rigid-ion Morse (force field) run on tetragonal perovskite BaTiO3 (remark: doubtful) finished: unit cell volume (Z = 1) = 64.13 Å³
rev-vdW-DF2 run on ordered Sn0.5Ge0.5Te2 (Cmc2_1) finished: conventional cell volume (24 atoms) = 743.9 Å³
DFT (r2SCAN) run on MgRu4Os2Al2Si7 (P-1) finished: unit cell volume = 449.9 Å³, number of atoms in the cell = 32
MACE-MPA-0 (machine-learned potential) run on BePr3PSe4 (P-43m) finished: cell volume (Z = 1) = 252.4 Å³
vdW-DF-cx run on RbK2AgCr2O8 (P-3m1) finished: unit cell volume = 228.9 Å³, number of atoms in the cell = 14
DFT-PBEsol run on W2C3 (Imm2) finished: conventional cell volume = 106.1 Å³, number of atoms in the cell = 10, volume per atom = 10.61 Å³
revPBE+D3(BJ) run on Sb4SeTe5 (P-1) finished: unit-cell volume = 298.9 Å³, number of formula units Z = 1
SevenNet-0 (machine-learned potential) run on trigonal Rb2GeF6 finished: volume of the conventional unit cell = 153.2 Å³, number of formula units Z = 1
DFT (r2SCAN) run on Ca3Y2Te3Se2 (R3m) finished: unit cell volume (hexagonal axes) = 856.8 Å³, number of atoms in the cell = 30
CHGNet 0.3.0 (machine-learned potential) run on hexagonal close-packed Ru finished: unit cell volume = 27.92 Å³, number of atoms in the cell = 2
BEEF-vdW run on LiSe3S5 (P1) (remark: doubtful: this method may have relaxed the cell to another structure than the given one) finished: cell volume V = 226.1 Å³, number of formula units Z = 1
EAM (force field) run on delta-Ni2Al3 finished: unit-cell volume = 78.66 Å³, number of formula units Z = 1
DFT (r2SCAN) run on LiMnSb (P-3m1) finished: cell volume V (6 atoms) = 126.7 Å³, volume per atom = 21.12 Å³
hybrid DFT (HSE06) run on MgAl2SnO6 (R3) finished: cell volume V (hexagonal axes) = 290.3 Å³, number of formula units Z = 3
DFT (r2SCAN) run on HoVO4 (P2_1/c) finished: cell volume V (24 atoms) = 292.6 Å³, volume per atom = 12.19 Å³
DFT-PBEsol run on BaMn3O4 (Cmmm) finished: conventional cell volume (16 atoms) = 232.4 Å³, volume per atom = 14.52 Å³